Calculated properties

According to r²SCAN, Li5Pt2H9 (I4/mcm) has an averaged Li self-IFC of 36 N/m, an averaged Pt self-IFC of 377 N/m and an averaged H self-IFC of 91 N/m. According to r2SCAN+rVV10, Y4Te2SeS4 (C2/m) has an averaged Y self-IFC of 127 N/m, an averaged Te self-IFC of 89 N/m, an averaged Se self-IFC of 70 N/m and an averaged S self-IFC of 122 N/m.